Calculated properties

When Cr<sub>2</sub>CdSe<sub>4</sub> spinel is calculated with revPBE+D3 (remark: D3 may have made this false), the magnetic moment per formula unit is 6.00 μB.
We ran r2SCAN meta-GGA on BeU<sub>4</sub>Si<sub>3</sub> (No. 59) and found that its magnetic moment per formula unit is 0.29 μB.
When NbGaSr<sub>2</sub>O<sub>6</sub> (No. 87) is calculated with r2SCAN meta-GGA, the magnetic moment per formula unit is 0.00 μB.
When Fe2NiO3 (I4/mmm) is calculated with DFT (PBE) (remark: another spin order may be lower), the magnetic moment per formula unit is 8.59 μB.
We ran r2SCAN meta-GGA on Cu<sub>4</sub>Na<sub>5</sub>O<sub>9</sub> (No. 2) (remark: the magnetic order is undecided) and found that its magnetic moment per formula unit is 3.00 μB.
When Ir<sub>2</sub>ScSi<sub>2</sub> (No. 139) is calculated with r2SCAN meta-GGA, the magnetic moment per formula unit is 0.00 μB.
We ran r²SCAN+U on VLiSiO<sub>4</sub> (No. 63) and found that its magnetic moment per formula unit is 0.00 μB.
When Au<sub>5</sub>Pd<sub>5</sub>Y<sub>2</sub> (No. 12) is calculated with r2SCAN meta-GGA, the magnetic moment per formula unit is 0.00 μB.
We ran r²SCAN+rVV10 on Sc2MoO6 (P42/mnm) and found that its magnetic moment per formula unit is 0.00 μB.
When Co<sub>3</sub>Fe<sub>5</sub> (No. 139) is calculated with r2SCAN meta-GGA, the magnetic moment per formula unit is 19.03 μB.
We ran r²SCAN+rVV10 on AuPd<sub>2</sub>Cs<sub>2</sub> (No. 166) (remark: the magnetic order is undecided) and found that its magnetic moment per formula unit is 0.26 μB.
When Cr6B (P4/mmm) is calculated with r2SCAN meta-GGA, the magnetic moment per formula unit is 2.64 μB.
We ran r2SCAN meta-GGA on AgScTe2 (Fd-3m) and found that its magnetic moment per formula unit is 0.00 μB.
We ran r2SCAN meta-GGA on Sc<sub>2</sub>Th (No. 166) and found that its magnetic moment per formula unit is 0.00 μB.
When sillimanite (Al<sub>2</sub>SiO<sub>5</sub>) is calculated with r2SCAN meta-GGA, the magnetic moment per formula unit is 0.00 μB.
We ran vdW-DF-C09 on NiBrI (No. 160) and found that its magnetic moment per formula unit is 0.00 μB.
When AgIr<sub>2</sub>Cr (No. 123) is calculated with r2SCAN meta-GGA, the magnetic moment per formula unit is 0.79 μB.
We ran r2SCAN meta-GGA on NdCu2Ge2 (#139) (remark: other calculations of this phase find no net moment) and found that its magnetic moment per formula unit is 3.18 μB.
When Ni<sub>9</sub>PtMn<sub>2</sub> (No. 164) is calculated with optB88-vdW (remark: another spin order may be lower), the magnetic moment per formula unit is 12.12 μB.
We ran r2SCAN meta-GGA on NbOBrCl (No. 5) and found that its magnetic moment per formula unit is 0.00 μB.
When NaSiAsTe (No. 29) is calculated with r2SCAN meta-GGA, the magnetic moment per formula unit is 0.00 μB.
We ran r²SCAN+rVV10 on ZnNaKGe (No. 59) and found that its magnetic moment per formula unit is 0.00 μB.
When FeTi<sub>5</sub>N<sub>6</sub> (No. 12) is calculated with r2SCAN meta-GGA (remark: not the ground state), the magnetic moment per formula unit is 4.16 μB.
We ran r2SCAN meta-GGA on Gd2AgO4 (Cmce) and found that its magnetic moment per formula unit is 0.00 μB.